## Tb2SiI2 [P-3m1, no. 164]
r2SCAN+rVV10 results
remark: 4f levels left out
formation energy relative to the convex hull: 0.0 meV per atom
volumetric mass density: 6.12 g/cm^3
DFT+SOC formation energy: -1.331 eV per atom

## PbS2 [Pnnm, no. 58]
r2SCAN+rVV10 shifted to the HSE06 gap results
calculated excess of the optical onset over the energy gap: 0.58 eV
threshold energy for direct absorption of 10 per micrometer: 1.71 eV
absorption coefficient at 589 nm from direct transitions: 20 per μm
maximum theoretical PV efficiency for a 0.5-micrometer-thick absorber (direct absorption only): 16.7 %

## Y4Ga2O9 [P21/c], Y on Ga's site, site 4e at 0.09 0.67 0.39
r2SCAN with HSE06 band edges results
emission FWHM at 300 K for hole capture in charge state -2: 0.74 eV

## In2AlN3 [Cmc21], at 300 K
r²SCAN results
phonon frequency at which cumulative κ_lat reaches 50% of the total: 62 cm-1
phonon frequency at which cumulative κ_lat reaches 90% of the total: 120 cm-1

## HoCoO3 [Pnma]
HSE results
ΔE_f: -2.53 eV per atom

## SrLiTeBr [R-3m, no. 166]
HSE results
calculated minimum direct energy gap: 3.97 eV
calculated E_g (with SOC): 3.38 eV
calculated direct gap E_g,dir with spin-orbit coupling included: 3.70 eV

## NiCa2Si [Amm2, no. 38]
HSE results
calculated band gap: 0.00 eV

## AlFe3C [R-3m, no. 166], neutral V_{Al}, Al-rich
r²SCAN results
energy of formation: 2.74 eV